Simulation summary

SbScSe2Te (Cm, #8) by HSE06+D3(BJ) -> unit-cell volume 522.5 Å³, number of formula units Z 4
Cs2TeI4 (I4/mmm, #139) by DFT-r2SCAN -> unit-cell volume (Z = 2) 756.4 Å³
LiSrAs (P63/mmc, #194) by PET-OMat-S (machine-learned potential) -> unit-cell volume 144.2 Å³, number of formula units Z 2
Ce2SiBr2 (R-3m) by r²SCAN+rVV10 -> unit-cell volume (hexagonal axes, Z = 3) 482.0 Å³, volume per atom 32.13 Å³
LaNi5H3 (P6mm, #183) by DFT-r2SCAN -> unit-cell volume 95.13 Å³, number of atoms in the cell 9
V3IrRh2 (C2/m, #12) by OFR2 -> unit-cell volume 160.3 Å³, number of formula units Z 2, volume per atom 13.36 Å³
LiWSbO6 (Pbcn) by r²SCAN+D4 -> unit-cell volume 394.6 Å³, number of atoms in the cell 36, volume per atom 10.96 Å³
In5PAs3Sb (Imm2, #44) by DFT-PBEsol -> unit-cell volume 576.4 Å³, number of formula units Z 2, volume per atom 28.82 Å³
InGa5Sb6 (R3) by rMS-RPBEl -> unit-cell volume (hexagonal axes, 36 atoms) 1097 Å³
MgHg2S3 (Cmc21, #36) by PET-MAD-S 1.6 (machine-learned potential) -> unit-cell volume 599.5 Å³, number of formula units Z 4
Fr2TlInCl6 (Fm-3m) by PBEsol+D3(BJ)-ATM+SOC -> unit-cell volume 1275 Å³, number of atoms in the cell 40
CuCo6Ni5 (P3m1, #156) by EAM (force field) -> unit-cell volume (Z = 1) 133.6 Å³